First-principles data

Fe3Ga4 [C2/m], neutral Fe vacancy, site 4i at 0.49 0 0.31, Fe-rich by DFT-r2SCAN => formation energy 0.7 eV
CuHg2GaS4 [I-4], neutral S vacancy, S-rich by DFT-HSE06 => formation energy 2.0 eV
Mn2GeTe4 [Pnma], neutral Ge vacancy, Ge-rich by r2SCAN+rVV10 => formation energy 1.5 eV
ZrNb5N6 [R32], neutral Nb vacancy (site 2 of 2), 48-atom cell, from the pure elements by DFT-r2SCAN => formation energy 1.8 eV
Y2ScZn [P4mm], neutral C interstitial defect, 32-atom cell, from the pure elements by PET-MAD-S 1.6 (machine-learned potential) => formation energy -1.2 eV
NaMgSb [P4/nmm], neutral Mg vacancy, Mg-rich by r2SCAN+rVV10 => formation energy 2.7 eV
RuP3O9 [P-1], neutral O vacancy, site 2i at 0.33 0.88 0.07, O-rich by DFT-r2SCAN => formation energy 3.4 eV
CsCu2Cl2I [P2_1/m], neutral I self-interstitial, 24-atom cell, from the pure elements by r2SCAN+D3(BJ) (remark: doubtful: it includes the strain energy of another functional's geometry) => formation energy 0.9 eV
La2Ni2GeSi [P4mm], neutral Ni on the Ge site, 24-atom cell, from the pure elements by MS2 (remark: doubtful: it includes the strain energy of another functional's geometry) => formation energy 2.2 eV
InAl2Sb3 [Pm], neutral In-on-Al antisite (site 1 of 4), 48-atom cell, from the pure elements by PET-OMat-S (machine-learned potential) => formation energy 0.1 eV
UCoGa5 [P4/mmm], neutral U on the Co site, 28-atom cell, from the pure elements by DFT-PBEsol (remark: doubtful) => formation energy 5.3 eV
TiNiAl2 [P4/mmm], neutral Ti-on-Ni antisite, 32-atom cell, from the pure elements by DFT-HSE06 (remark: doubtful: it includes the strain energy of another functional's geometry) => formation energy 2.2 eV
YRhPt [Imma], neutral Rh-on-Pt antisite, 36-atom cell, from the pure elements by DFT-PBEsol (remark: doubtful: it relaxed to a cell whose proportions differ from the given one's by over 8%) => formation energy 0.5 eV
ScNi2Zn10 [P-1], neutral Sc on the Ni site (site 2 of 2), 26-atom cell, from the pure elements by SevenNet-0 (machine-learned potential) => formation energy 0.6 eV
Zr2Sn3S10 [P-3m1], neutral S on the Sn site (site 2 of 2), 45-atom cell, from the pure elements by DFT (LDA) (remark: doubtful: it includes the strain energy of another functional's geometry) => formation energy 2.4 eV
barium zinc oxysulfide [Cmcm], neutral Zn vacancy, Zn-rich by DFT-r2SCAN => formation energy 4.2 eV
CoPdNi10 [Imm2], neutral Co on the Ni site (site 4 of 7), 36-atom cell, from the pure elements by BEEF-vdW (remark: doubtful: it includes the strain energy of another functional's geometry) => formation energy -0.1 eV
Ga2SeS, neutral S-on-Ga antisite (next to 1 Ga, 2 S and 1 Se) in a sheet, 32-atom cell, from the pure elements by DFT (LDA) (remark: doubtful: it includes the strain energy of another functional's geometry) => formation energy 2.7 eV
Cu2BiInSe4 [I-42m], neutral Se on the Bi site, 32-atom cell, from the pure elements by optB86b-vdW (remark: doubtful: it includes the strain energy of another functional's geometry) => formation energy 1.4 eV
Ga4Al3P3As4 [Cm], neutral H interstitial defect, 28-atom cell, from the pure elements by DFT-PBEsol (remark: doubtful) => formation energy 1.7 eV
CaYNi2As2 [P-3m1], neutral Ca vacancy, 24-atom cell, from the pure elements by DFT-PBEsol => formation energy 3.8 eV
double perovskite LiLa2RuO6, neutral La on the Ru site, 40-atom cell, from the pure elements by DFT-HSE06 (remark: not the ground state; doubtful: it includes the strain energy of another functional's geometry) => formation energy 1.7 eV
ScCo4Zn [F-43m], neutral Co on the Zn site, 24-atom cell, from the pure elements by PET-OMat-S (machine-learned potential) => formation energy 0.7 eV
Rb3KZn2Ge2 [Pm], neutral Ge vacancy (site 2 of 2), 32-atom cell, from the pure elements by DFT-r2SCAN => formation energy 2.2 eV
In8P6AsSb [Amm2], neutral In vacancy (next to 4 P), 32-atom cell, from the pure elements by MS0 (remark: doubtful: it includes the strain energy of another functional's geometry) => formation energy 4.5 eV
SnGe3S2Se2 [R3m], neutral Sn on the Ge site (site 2 of 3), 32-atom cell, from the pure elements by DFT-HSE06 (remark: doubtful: it includes the strain energy of another functional's geometry) => formation energy -0.1 eV
TaW2S6 [Cm], neutral S vacancy (site 2 of 6), 27-atom cell, from the pure elements by r2SCAN+D3(BJ)-ATM => formation energy 3.5 eV
HCuOF [P21/c], neutral F vacancy, 32-atom cell, from the pure elements by DFT-PBEsol => formation energy 3.1 eV
Ti5C4N [Immm], neutral N vacancy, N-rich by DFT-r2SCAN => formation energy 2.9 eV
Na2AgP [Cmcm], neutral H interstitial defect, 32-atom cell, from the pure elements by SCAN+rVV10 (remark: doubtful: it includes the strain energy of another functional's geometry) => formation energy 0.8 eV
MgZnBi, neutral Zn vacancy in a sheet, 24-atom cell, from the pure elements by DFT-r2SCAN => formation energy -0.3 eV
Nb5Si3B [P6_3/mcm], neutral B vacancy, B-rich by DFT-r2SCAN => formation energy 0.7 eV